Calculated properties

1. Mg2CdZnSe4 (space group I-42m, #121): r2SCAN+rVV10 with HSE06 band edges Fermi-level limit for hole doping measured upward from the top of the valence band 0.09 eV, n-type doping limit (E_CBM − EF) -0.29 eV
2. Na2LiMnBr6 (space group P1, #1): r2SCAN+U+rVV10 CBM effective mass 5.40 m_e